DFT results

[r²SCAN+rVV10] F2 O6 S2 Sn1 in P2₁/c: formation energy = -1.6 eV atom⁻¹
[r²SCAN+rVV10 with HSE06 band edges] ScAl₃(100) (Pm3̄m) contact on TiO₂(100) (P4₂/mnm) (remark: this method failed a lab check: a barrier's change between two metals on one substrate): n-type Schottky barrier = 0.466 eV, p-type Schottky barrier = 2.91 eV
[r²SCAN] As5 Cs3 O9 in P31m (remark: signs depend on the cell's orientation): d33 coefficient for second-harmonic generation = -1.24 pm/V, d31 coefficient for second-harmonic generation = 1.12 pm/V, d11 coefficient for second-harmonic generation = -0.76 pm/V
[r²SCAN] Ag4 Au1 Bi1 in Pmma: computed band gap = 0.0 eV
[GGA-PBEsol] Fe5 Mn2 Ti1 in I4/mmm, +3% biaxial strain in the (001) plane, other dimensions held (remark: doubtful: it relaxed to a cell whose proportions differ from the given one's by over 8%): net spin moment = 0.7 μ_B/atom
[r²SCAN] La3Al in Pm-3m: Drude plasma energy = 4.2 eV, rms electron speed at E_F = 0.35 ×10⁶ m/s, electron–phonon coupling-weighted log-average phonon energy ħω_log = 6.3 meV, λ-weighted rms phonon frequency √⟨ω²⟩ = 7.8 meV, λ⟨ω²⟩ = 180 meV², phonon energy at 50% of the integrated e-ph coupling strength λ = 6.0 meV
[LDA] Mo8 Ni1 in I4/mmm, on the lattice of V8Ni: mean density of states in a window of roughly ±0.2 eV centred on E_F = 0.937 states/eV per atom
[HSE] Hf4 N1 O1 in I4₁md: computed band gap = 0.0 eV
[r²SCAN+rVV10] Ag2 Se6 Sn3 Y1 in C2/m: DOS at the Fermi level = 0.31 per eV per atom
[r²SCAN] V2WFe in P4/mmm: plasma energy = 4.93 eV, Fermi velocity v_F (rms) = 4.48 ×10⁵ m/s, ρλ = 10.1 ×10⁻¹⁶ Ω m², min. plasma freq. = 4.86 eV, maximum plasma frequency = 4.97 eV, best-axis ρλ = 9.66 ×10⁻¹⁶ Ω m²
[r²SCAN+SOC] Co4 Ga1 in I4/m: magnetic polarization J (spin only) = 1.37 T
[GGA-PBEsol] Al4 Se2 Si1 Sn1 in I4̄: hole eff. mass (directional harmonic avg.) = 0.474 m0
[r²SCAN] Hf9Re4Si in P63/mmc: EFG V_zz (Si) = -1.88 ×10²¹ V/m², asymmetry parameter η of the Si EFG tensor = 0.00
[r²SCAN] Al3 Co2 Sr1 in Cmcm: Sr 4d partial density of states at the Fermi level per eV per Sr atom = 0.48, Co 3d partial density of states at the Fermi level per eV per Co atom = 0.82, Al 3p partial density of states at the Fermi level per eV per Al atom = 0.31
[r²SCAN] Al2 H3 O9 P3 in P6₃/m, at 600 K: ω at 50% κ_ph accumulation (100 nm grains) = 72 cm⁻¹, ω at 90% κ_ph accumulation (100 nm grains) = 248 cm⁻¹
[r²SCAN] Ga2 Hf1 Pd1 in Cmcm: real dielectric function ε_1(633 nm) = 2.1, imaginary part of the relative permittivity at 633 nm = 23
[r²SCAN] Cu2 Ge1 Te3 in Imm2, -2.25% uniaxial strain along [001], other dimensions held: average nearest-neighbour interatomic distance = 2.547 Å, shortest Ge–neighbor distance in the first coordination shell = 2.601 Å, maximum distance from Ge to its first-shell neighbors = 2.691 Å
[r²SCAN+rVV10] RhICl2 in C2/m: EFG V_zz (Cl) = -19.3 ×10²¹ V/m², asymmetry parameter η of the Cl EFG tensor = 0.40, Cl NQCC (absolute value) = 38.0 MHz, Cl NQR frequency ν_NQR (highest line) = 19.5 MHz
[r²SCAN] La2Ni4PdGe3 in P-4m2: computed band gap = 0.0 eV
[r²SCAN+rVV10 with HSE06 band edges] Ca3In2As4 in Pnnm, C on As's site, site 4g at 0.26 0.57 0, in the growth that favours it most: formation energy for E_F in the middle of the band gap = 2.76 eV
[r²SCAN+U] Fe1 La1 Mn1 O5 in Pbam: distance to the convex hull = 0.0 meV atom⁻¹, theoretical density = 5.68 g/cm^3
[RPBE against the same mixture relaxed again] N3 Sn1 Ti6 in Cmcm, compare: mixture: RPBE energy relative to the mixture of competing phases = 36 meV atom⁻¹
[r²SCAN] Mg4Se3S in Pm-3m: formation energy = -1.5 eV atom⁻¹
[a dielectric-dependent hybrid+SOC] K₀.₅Ag₀.₅NbO₃/Ca₀.₅Pb₀.₅SnO₃ interface, (001) orientation, at the in-plane lattice constant of Ca₀.₅Pb₀.₅SnO₃: ΔE_v (first layer relative to the second layer) = -0.334 eV, computed energy gap of the first layer = 2.704 eV, computed energy gap of the second layer = 3.340 eV